{"compound": "C", "space_group": "Fd-3m", "system": "substitutional gold", "method": "DD-RSH-CAM", "d_FC (electron capture, initial charge state +1) [eV]": 0.11, "average phonon energy for electron capture in charge state +1 [meV]": 111, "emission linewidth at 300 K for electron capture by the +1 charge state [eV]": 0.26}